First-principles data

| compound | space group | system | method | remark | result | experiment |
|---|---|---|---|---|---|---|
| NaAlS$_{2}$ | I4/mcm | - | r²SCAN+rVV10 | - | calculated least direct gap 4.26 eV | - |
| cubic AlP | - | - | DFT-PBEsol | - | hole mass (harmonic mean over directions) 0.341 m_e; shear modulus (Hill average) 45.79 GPa; Young's modulus (Hill average) 116.9 GPa; elastic constant C11 128.0 GPa; elastic constant C12 66.39 GPa; elastic constant C44 59.70 GPa | - |
| LaPS4 | Pnnm | - | DFT (r2SCAN) | - | electronic permittivity by r2SCAN 5.32 | - |
| Mg$_{2}$ZnAs$_{2}$ | P3m1 | - | DFT (r2SCAN) | - | density 4.38 g/cm³; cohesive energy 2.73 eV/atom | - |
| NaSbTe$_{2}$ | R$\bar{3}$m | - | DFT (r2SCAN) | without LO-TO splitting | highest zone-center phonon frequency 165 cm-1 | - |
| GaAlSb$_{2}$ | I$\bar{4}$2d | - | hybrid DFT (HSE06) | - | calculated band gap 1.4 eV | - |
| NH4PCl4 | C2/m | - | r²SCAN+D4 | - | volume 20 Å³/atom | - |
| Ca$_{3}$Ge$_{3}$Te$_{2}$S$_{4}$ | P$\bar{3}$m1 | - | DFT (r2SCAN) | - | volume 24 Å³/atom | - |
| TcBe$_{2}$ | Fd$\bar{3}$m | - | linear response in r²SCAN | - | electron-phonon coupling λ in r2SCAN 0.48 | - |
| Tl$_{3}$PS$_{4}$ | I$\bar{4}$3m | - | hybrid DFT (HSE06) | - | calculated band gap 2.4 eV | Tl3PS4 (Pnma): band gap = 2.2 eV (from P K emission and absorption edges, error 0.3 eV, X-ray emission and absorption) |
| KI$_{2}$Cl | P2/m | gap: HSE06, wavelength: 589, thickness: 500 | r²SCAN+rVV10 with independent particles and HSE06's gap, where absorption reaches 1 per μm | - | photon energy at which absorption reaches 1 per μm 2.68 eV | - |
| SrGeTe3 | R-3 | - | r²SCAN+rVV10 | - | density 5.17 g/cm³; energy above competing phases 173 meV/atom; cohesive energy 3.36 eV/atom; states at Fermi level 0.69 per eV per atom | - |
| Gd$_{3}$CuO$_{6}$ | C2/m | - | DFT (r2SCAN) | - | volume 14 Å³/atom | - |
| RbSCN | Pbcm | - | r²SCAN+rVV10 | - | volume 23 Å³/atom | - |
| W$_{2}$MoReS$_{8}$ | Pm | isolated sheet, 2-layer | r²SCAN+D3(BJ) | - | cleavage energy 0.5 J/m2 | - |
| TiCrP | P$\bar{6}$2m | - | DFT (r2SCAN) | - | largest atomic moment 0.46 μB; magnetisation 0.09 T; size of the spin polarisation at Fermi level 59 %; lead of parallel spins over the best other order 5 meV per magnetic atom | - |
| MgCuAs | P4/nmm | - | hybrid DFT (HSE06) | - | net magnetic moment 0.0 μB/atom | - |
| MgTe-based alloy (ZnTe fraction: 48%, dopant: Li, doping level: 10^17.3/cm³, growth temp.: 600 °C, anion share: 1) | - | - | VASP (PBEsol with hybrid band edges) | - | log10 of the holes per cm³ 15.48; log10 of the compensating charge per cm³ 16.98; supersaturation -0.421 eV | - |
| Li$_{8}$HgCd$_{3}$Cl$_{16}$ | C2/m | - | r²SCAN+rVV10 | - | volume 22 Å³/atom | - |
| Ho4B2O9 | C2 | - | DFT-PBE | - | density 7.10 g/cm³; energy above competing phases 37 meV/atom | - |
| BiScB$_{2}$S$_{6}$ | R$\bar{3}$ | - | r²SCAN+rVV10 | - | volume 21 Å³/atom | - |
| YScGaN$_{3}$ | P3m1 | -2.25% (0001) biaxial strain, out-of-plane dimension fixed | mBJ | - | mean electron effective mass 0.44 m_e | - |
| TiTaAl$_{2}$ | P4/mmm | - | PBEsol+SOC | - | density of states within about 0.2 eV of the Fermi level 0.661 states/eV per atom; mean Fermi velocity 3.966 10⁵ m/s | - |
| Ir$_{2}$B | P6$_{3}$/mmc | - | DFT (r2SCAN) | - | volume 12 Å³/atom | - |
| Cr3O8 | P21/c | - | DFT (r2SCAN) | - | calculated least direct gap 0.57 eV | - |
| WO$_{2}$I$_{2}$ | I4/mmm | - | HSE06 with spin-orbit coupling | - | narrowing of HSE06's band gap by spin-orbit coupling 0.00 eV | - |
| SrBiO$_{2}$I | I4mm | - | r²SCAN+rVV10 | - | density 6.71 g/cm³; energy above competing phases 51 meV/atom; cohesive energy 4.31 eV/atom | - |
| WMo$_{2}$S$_{3}$Se$_{3}$ | Cm | isolated sheet, 1 monolayer | PBE+D3(BJ) | - | cleavage energy 0.5 J/m2 | - |
| Zr6PdAl | Pm-3 | - | PBEsol with the coupling to phonons | - | Sommerfeld coefficient γ 34.45 mJ/(mol K²) | - |
| Al$_{3}$PAsSb | P3m1 | - | SCAN | - | hole mass (harmonic mean over directions) 0.252 m_e | - |
| PbSnCl$_{4}$ | P2/m | - | r²SCAN+rVV10 | - | calculated least direct gap 2.79 eV | - |
| WOBr$_{3}$ | P4$_{2}$/mnm | - | DFT (r2SCAN) | - | formation energy -1.1 eV/atom | WOBr3 (phase not stated): formation enthalpy = -527 kJ/mol (single crystal) |